Calculated properties

| crystal | space group | method | result |
|---|---|---|---|
| PtRh6Cr2 | C2/m | r²SCAN | field gradient Vzz (Cr) 0.48 ×10²¹ V/m²; field gradient's asymmetry (Cr) 0.24; quadrupole coupling size (Cr) 1.73 MHz; highest NQR line (Cr) 0.875 MHz |
| W4Zn4LaBa7O24 | P-43m | r²SCAN | formation energy -2.7 eV/atom |
| Ga3Ge2 | R-3m | r²SCAN | net magnetic moment 0.0 μB/atom |
| InAlSc4Si4 | P4/m | SCAN+rVV10 | density of states within about 0.4 eV of the Fermi level 0.358 states/eV per atom |